| formula | symmetry | functional | g(EF) [per eV per atom] |
|---|---|---|---|
| Fe2Ir6Zn | P4_2/mnm | r2SCAN | 0.84 |